First-principles data

PtCuAl₃ (P2₁/m, no. 11) was studied in r²SCAN, where its Bader volume averaged over Pt sites equals 33.9 Å³, its Bader volume averaged over Cu sites equals 17.2 Å³ and its Bader volume averaged over Al sites equals 8.5 Å³.
La₂Pd₃Al₄Ge (P4̄m2, no. 115) was studied in r²SCAN, where its Bader volume averaged over La sites equals 22.2 Å³, its Bader volume averaged over Pd sites equals 29.2 Å³, its Bader volume averaged over Al sites equals 10.2 Å³ and its Bader volume averaged over Ge sites equals 25.7 Å³.
Within r²SCAN+rVV10, KSnCl₂F (P2₁/m, no. 11) is found to have a Bader volume averaged over K sites of 19.8 Å³, a Bader volume averaged over Sn sites of 21.5 Å³, a Bader volume averaged over Cl sites of 31.8 Å³ and a Bader volume averaged over F sites of 15.5 Å³.
Within r²SCAN, NiCN2 (P63/mmc) is found to have a Bader volume averaged over Ni sites of 8.9 Å³, a Bader volume averaged over C sites of 5.8 Å³ and a Bader volume averaged over N sites of 12.2 Å³.
YCu₂Al₄ (Pnma, no. 62) was studied in r²SCAN, where its Bader volume averaged over Y sites equals 15.3 Å³, its Bader volume averaged over Cu sites equals 24.8 Å³ and its Bader volume averaged over Al sites equals 12.3 Å³.
Mo₂Co₃Ir₃ (Pm, no. 6) was studied in r²SCAN, where its Bader volume averaged over Mo sites equals 12.2 Å³, its Bader volume averaged over Co sites equals 10.5 Å³ and its Bader volume averaged over Ir sites equals 16.5 Å³.
Cu₂HgSiTe₂Se₂ (Fmm2, no. 42) was studied in r²SCAN+rVV10, where its Bader volume averaged over Cu sites equals 16.0 Å³, its Bader volume averaged over Hg sites equals 27.2 Å³, its Bader volume averaged over Si sites equals 13.0 Å³, its Bader volume averaged over Te sites equals 34.0 Å³ and its Bader volume averaged over Se sites equals 29.3 Å³.
CuAu3Zn8 (Fmmm) was studied in r²SCAN, where its Bader volume averaged over Cu sites equals 14.4 Å³, its Bader volume averaged over Au sites equals 22.3 Å³ and its Bader volume averaged over Zn sites equals 13.9 Å³.
Within r²SCAN, Ba₃Au₂Si₄ (C2/m, no. 12) is found to have a Bader volume averaged over Ba sites of 27.5 Å³, a Bader volume averaged over Au sites of 30.1 Å³ and a Bader volume averaged over Si sites of 24.4 Å³.
Within r²SCAN+U+rVV10, (NH4)2VOF4·H2O (P21/c) is found to have a Bader volume averaged over N sites of 15.5 Å³, a Bader volume averaged over H sites of 2.3 Å³, a Bader volume averaged over V sites of 7.2 Å³, a Bader volume averaged over O sites of 17.6 Å³ and a Bader volume averaged over F sites of 15.2 Å³.
MgRhPdCu (F4̄3m, no. 216) was studied in r²SCAN, where its Bader volume averaged over Mg sites equals 5.0 Å³, its Bader volume averaged over Rh sites equals 19.6 Å³, its Bader volume averaged over Pd sites equals 19.1 Å³ and its Bader volume averaged over Cu sites equals 12.0 Å³.
Y₃Cu₇Al₂ (R3̄m, no. 166) was studied in r²SCAN, where its Bader volume averaged over Y sites equals 15.7 Å³, its Bader volume averaged over Cu sites equals 17.9 Å³ and its Bader volume averaged over Al sites equals 10.6 Å³.
Sr₃Fe₂Ge₃O₁₂ (Ia3̄d, no. 230) was studied in r²SCAN+U, where its Bader volume averaged over Sr sites equals 15.4 Å³, its Bader volume averaged over Fe sites equals 7.8 Å³, its Bader volume averaged over Ge sites equals 8.1 Å³ and its Bader volume averaged over O sites equals 13.9 Å³.
Within r²SCAN, MgPtCuZn (I4̄m2, no. 119) is found to have a Bader volume averaged over Mg sites of 5.1 Å³, a Bader volume averaged over Pt sites of 24.1 Å³, a Bader volume averaged over Cu sites of 14.2 Å³ and a Bader volume averaged over Zn sites of 13.4 Å³.
Within r²SCAN+U, Mn₂ScTaO₆ (P2₁/c, no. 14) is found to have a Bader volume averaged over Mn sites of 10.3 Å³, a Bader volume averaged over Sc sites of 8.2 Å³, a Bader volume averaged over Ta sites of 8.8 Å³ and a Bader volume averaged over O sites of 12.6 Å³.
LuPtAs (P6₃/mmc, no. 194) was studied in r²SCAN, where its Bader volume averaged over Lu sites equals 14.1 Å³, its Bader volume averaged over Pt sites equals 23.2 Å³ and its Bader volume averaged over As sites equals 20.5 Å³.
Within r²SCAN, Tl3Sc(BO3)2 (P-3m1) is found to have a Bader volume averaged over Tl sites of 26.7 Å³, a Bader volume averaged over Sc sites of 8.3 Å³, a Bader volume averaged over B sites of 1.6 Å³ and a Bader volume averaged over O sites of 14.5 Å³.
Ga₂Al₂Sb₂O₉ (Pbam, no. 55) was studied in r²SCAN, where its Bader volume averaged over Ga sites equals 8.5 Å³, its Bader volume averaged over Al sites equals 3.2 Å³, its Bader volume averaged over Sb sites equals 19.0 Å³ and its Bader volume averaged over O sites equals 13.4 Å³.
RuPdPt14 (P4/mmm) was studied in r²SCAN, where its Bader volume averaged over Ru sites equals 13.1 Å³, its Bader volume averaged over Pd sites equals 13.4 Å³ and its Bader volume averaged over Pt sites equals 15.5 Å³.
Within r²SCAN, Gd2YMg3AgAu2 (Amm2) is found to have a Bader volume averaged over Gd sites of 20.3 Å³, a Bader volume averaged over Y sites of 17.6 Å³, a Bader volume averaged over Mg sites of 8.8 Å³, a Bader volume averaged over Ag sites of 43.7 Å³ and a Bader volume averaged over Au sites of 40.1 Å³.
Ag₅MnBr₁₂ (C2/m, no. 12) was studied in r²SCAN+rVV10, where its Bader volume averaged over Ag sites equals 18.0 Å³, its Bader volume averaged over Mn sites equals 10.7 Å³ and its Bader volume averaged over Br sites equals 31.5 Å³.
SrHgSn (P6₃mc, no. 186) was studied in r²SCAN, where its Bader volume averaged over Sr sites equals 20.4 Å³, its Bader volume averaged over Hg sites equals 32.5 Å³ and its Bader volume averaged over Sn sites equals 35.1 Å³.
Within r²SCAN, ScNiCuSn (F4̄3m, no. 216) is found to have a Bader volume averaged over Sc sites of 10.5 Å³, a Bader volume averaged over Ni sites of 15.9 Å³, a Bader volume averaged over Cu sites of 14.8 Å³ and a Bader volume averaged over Sn sites of 20.6 Å³.
Cs₃BaCd₂Cl₉ (P3̄m1, no. 164) was studied in r²SCAN+rVV10, where its Bader volume averaged over Cs sites equals 40.4 Å³, its Bader volume averaged over Ba sites equals 25.8 Å³, its Bader volume averaged over Cd sites equals 15.4 Å³ and its Bader volume averaged over Cl sites equals 33.6 Å³.
AgHgS (C2/m) was studied in r²SCAN+rVV10, where its Bader volume averaged over Ag sites equals 20.7 Å³, its Bader volume averaged over Hg sites equals 25.4 Å³ and its Bader volume averaged over S sites equals 23.0 Å³.
Hf₂ZrSe (Cmcm, no. 63) was studied in r²SCAN, where its Bader volume averaged over Hf sites equals 20.3 Å³, its Bader volume averaged over Zr sites equals 18.0 Å³ and its Bader volume averaged over Se sites equals 22.5 Å³.
V₁₂InAl₃ (Pmmm, no. 47) was studied in r²SCAN, where its Bader volume averaged over V sites equals 13.8 Å³, its Bader volume averaged over In sites equals 21.3 Å³ and its Bader volume averaged over Al sites equals 15.9 Å³.
Ba₃InGaSi₂ (Imm2, no. 44) was studied in r²SCAN, where its Bader volume averaged over Ba sites equals 31.2 Å³, its Bader volume averaged over In sites equals 30.7 Å³, its Bader volume averaged over Ga sites equals 26.1 Å³ and its Bader volume averaged over Si sites equals 37.9 Å³.
TaNi₁₅Sb₄ (P4/mmm, no. 123) was studied in r²SCAN, where its Bader volume averaged over Ta sites equals 12.4 Å³, its Bader volume averaged over Ni sites equals 11.5 Å³ and its Bader volume averaged over Sb sites equals 16.4 Å³.
CsK2TlBr4 (P2/m) was studied in r²SCAN+rVV10, where its Bader volume averaged over Cs sites equals 38.6 Å³, its Bader volume averaged over K sites equals 22.3 Å³, its Bader volume averaged over Tl sites equals 35.2 Å³ and its Bader volume averaged over Br sites equals 46.0 Å³.
MgAu₅Zn₄ (P4/mmm, no. 123) was studied in r²SCAN, where its Bader volume averaged over Mg sites equals 5.6 Å³, its Bader volume averaged over Au sites equals 21.7 Å³ and its Bader volume averaged over Zn sites equals 11.4 Å³.
Ca₃IrAg₂ (Cmmm, no. 65) was studied in r²SCAN, where its Bader volume averaged over Ca sites equals 13.9 Å³, its Bader volume averaged over Ir sites equals 33.6 Å³ and its Bader volume averaged over Ag sites equals 31.1 Å³.